Simulation summary

[DFT-PBEsol] trigonal SrCu₂As₂ (No. 164): volume of the unit cell (Z = 1) = 100.4 Å³, volume per atom = 20.08 Å³
[DFT-PBE] hexagonal Lu₂InGaO₆ (No. 187): volume of the unit cell = 133.6 Å³, number of formula units Z = 1, volume per atom = 13.36 Å³
[r2SCAN+D4] SbO2F (Cc): volume of the unit cell (16 atoms) = 197.8 Å³
[PET-OMAD-S (machine-learned potential)] rhombohedral Pb₂STe (No. 166): volume of the unit cell (hexagonal axes) = 353.1 Å³, number of atoms in the cell = 12
[DFT-r2SCAN] β-Ge₃N₄: volume of the unit cell (14 atoms) = 173.1 Å³
[DFT-PBEsol] orthorhombic Pd₃Al (No. 63): volume of the unit cell = 235.8 Å³, number of formula units Z = 4
[DFT-r2SCAN] rhombohedral NaZn(CO₃)₂ (No. 148): volume of the unit cell (hexagonal axes) = 318.9 Å³, number of atoms in the cell = 30
[DFT-PBE] trigonal Mg₃Se₂Te (No. 164): volume of the unit cell = 136.4 Å³, number of formula units Z = 1, volume per atom = 22.74 Å³
[DFT-PBEsol] Bi2GeN (P63/mmc): volume of the unit cell (Z = 2) = 167.2 Å³
[DFT-PBEsol] trigonal CoNi₃Pd₂ (No. 156): volume of the unit cell = 71.98 Å³, number of formula units Z = 1
[DFT-r2SCAN] Zr2S (P63/mmc): volume of the unit cell = 122.6 Å³, number of atoms in the cell = 6, volume per atom = 20.44 Å³
[PET-MAD-S 1.6 (machine-learned potential)] rhombohedral Sn₃Ge₅ (No. 160): volume of the unit cell (hexagonal axes) = 663.4 Å³, number of atoms in the cell = 24
[HSE06+D3] monoclinic RhClBr₂ (No. 12): volume of the unit cell (Z = 4) = 407.9 Å³
[DFT-PBEsol] α-SbO₂: volume of the unit cell = 312.9 Å³, number of atoms in the cell = 24
[DFT (LDA)] tetragonal GeS₂ (No. 136): volume of the unit cell (Z = 2) = 117.6 Å³, volume per atom = 19.60 Å³
[DFT-r2SCAN] SrCuScF6 (P321): volume of the unit cell (27 atoms) = 381.5 Å³
[HSE06+D3] Mg2Al2S3Te2 (P-3m1): volume of the unit cell (Z = 1) = 215.4 Å³
[AM05] monoclinic Zn₄TaNbN₆ (No. 8): volume of the unit cell = 299.8 Å³, number of formula units Z = 2
[DFT-PBEsol] In4Al2PSb5 (P3m1): volume of the unit cell (Z = 1) = 373.3 Å³
[r2SCAN+rVV10] trigonal Cs₃As₂Cl₉ (No. 164): volume of the unit cell (14 atoms) = 412.9 Å³, volume per atom = 29.49 Å³
[PET-MAD-S 1.6 (machine-learned potential)] tetragonal Rb₄HCl₃ (No. 123): volume of the unit cell = 278.1 Å³, number of formula units Z = 1
[DFT-PBEsol] hcp Y (No. 194): volume of the unit cell (2 atoms) = 62.73 Å³, volume per atom = 31.36 Å³
[DFT-r2SCAN] hexagonal YAgSn (No. 189): volume of the unit cell (9 atoms) = 212.3 Å³
[r2SCAN+rVV10] orthorhombic Rb₂CaCuCl₅ (No. 36): volume of the unit cell (36 atoms) = 983.9 Å³